First-principles data

formula & symmetry & theory & B/G & v_l [km/s] & shear wave velocity [km/s] & Debye velocity [km/s] & Debye temperature [K] & minimum lattice thermal conductivity [W/m·K] \\
\hline
Na4ReN3 (sodium rhenium nitride) & #9 & r²SCAN & 2.40 & 4.16 & 2.15 & 2.41 & 283 & 0.73 \\